DFT results

crystal	space group	functional	total magnetic moment per formula unit [μB]
Zr2AgAl3	R-3m, No. 166	r2SCAN	1.52